Computed values

r²SCAN predicts that AcOF [R-3m] has a density of 8.17 g cm⁻³, an energy relative to competing phases of -59 meV atom⁻¹ and a cohesive energy per atom of 6.55 eV atom⁻¹. Experiment gives AcOF (CaF2 type, Fm-3m) a density of 8.28 g/cm³ (X-ray density from lattice constants, X-ray diffraction).
r2SCAN+D4 predicts that Li2HgO2 [I4/mmm] has a formation energy of -1.39 eV atom⁻¹.